First-principles data

LaPuO5 (C2/c) | r2SCAN+U | 5d orbital population per La atom (occupied states) 1.0 | centre of gravity of the occupied La 5d states with respect to the top of the valence band -2.41 eV | 4f orbital population per La atom (occupied states) 0.2 | centre of gravity of the occupied La 4f states with respect to the top of the valence band -1.54 eV | 6d orbital population per Pu atom (occupied states) 1.6 | centre of gravity of the occupied Pu 6d states with respect to the top of the valence band -3.14 eV
TlH2Br3 (C2/c) | r2SCAN shifted to the HSE06 gap with spin–orbit coupling | refractive index at 589 nm normal to the ab plane 1.93 | refractive index n_a at 589 nm 2.17 | index of refraction along b at a wavelength of 589 nm 2.24
β-Sn (I41/amd) | r2SCAN+rVV10 | mean surface energy of the equilibrium morphology 0.67 J m⁻² | proportion of the equilibrium particle surface occupied by the dominant facet type 22 % | degree of flatness of the equilibrium particle shape 1.09 | elongation of the Wulff polyhedron 1 | sphericity of the Wulff shape 0.98 | formation energy of a 5-nanometer particle 0.211 eV/atom; vs expt.: mean surface energy 0.685 J/m² (at the melting point)
anti-CdCl2-type Cs2O (R-3m), O vacancy, in the growth that favours it most | r2SCAN+rVV10 with HSE06 band edges (remark: further charges may be stable) | formation energy at the VBM for charge state +2 -2.55 eV | formation energy at the VBM for charge state +1 -1.35 eV
BaCeCuSeS2 (Cmcm) | r2SCAN+rVV10 | energy above the convex hull 16 meV per atom | cohesive energy 5.17 eV/atom | crystal density 5.21 g/cm³
ScHfSn (P4/nmm) | r2SCAN meta-GGA | formation energy -0.6 eV/atom
Cu2HgGeTeS3 (Cm), conduction-band electrons | HSE06 with spin–orbit coupling | peak τ-scaled power factor σS²/τ at 300 K 2.3 ×10¹⁰ W/(m K² s) | peak τ-scaled power factor σS²/τ at 600 K 8.1 ×10¹⁰ W/(m K² s) | peak τ-scaled power factor σS²/τ at 900 K 17 ×10¹⁰ W/(m K² s)
AgBSe2 (P21) | r2SCAN shifted to the HSE06 gap | long-wavelength refractive index 2.59 | high-frequency dielectric constant ε_∞ 6.72 | refractive index at a wavelength of 589 nm 3.08 | zero-frequency electronic birefringence Δn(0) 0.459 | birefringence at a wavelength of 589 nm 0.908 | photon energy hν at the 1 per micron onset of direct absorption 1.98 eV
F-43m BeSe(110) on P21/c As2Se3(010) | r2SCAN+rVV10 with HSE06 band edges | band offset VBM(BeSe) − VBM(As2Se3) -0.548 eV | band offset CBM(BeSe) − CBM(As2Se3) 0.823 eV
InAl7N8 (Cm), oxygen dopant on a nitrogen site (O_N), Wyckoff site 4b, x = 0.03, y = 0.27, z = 0.19, at equilibrium with the host's decomposition phases | r2SCAN with HSE06 band edges (remark: further charges may be stable) | ΔH_f (E_F = E_VBM + E_g/2) 0.42 eV
Zr3PtCu2Al3 (P-62m) | r2SCAN meta-GGA | mean ε2 over 800–2500 nm (interband only, no Drude term) 35
Ag2In2Se3S(110) surface (C2), S-terminated, with In beneath, from the bulk band edges | r2SCAN+rVV10 | conduction band minimum below the vacuum level 5.2 eV